r²SCAN+U run on monoclinic manganese iridium oxide (MnIr₂O₅) (space group Cc, monoclinic) finished: cell volume V (Z = 4) = 340.5 Å³
r2SCAN run on orthorhombic rubidium selenide (RbSe) (space group Immm, orthorhombic) finished: unit cell volume = 339.7 Å³, number of atoms in the cell = 8
r²SCAN+rVV10 run on SiClF3 (space group P21) finished: cell volume V = 175.5 Å³, number of formula units Z = 2
PET-OMat-S (machine-learned potential) run on tetragonal Y₃ScAl₄ intermetallic (space group P4/mmm, tetragonal) finished: conventional cell volume (8 atoms) = 178.6 Å³, volume per atom = 22.32 Å³